Computed values

CaAg2SiTe4 (I222) was studied in r²SCAN+rVV10, where its EFG V_zz (Si) equals 0.61 ×10²¹ V/m², its η of the EFG at Si equals 0.53, its EFG V_zz (Te) equals 40.3 ×10²¹ V/m² and its η of the EFG at Te equals 0.53.